CaCo5Si3 (space group Cmcm)
functional: r²SCAN + spin-orbit coupling
spin-only magnetisation: 0.47 T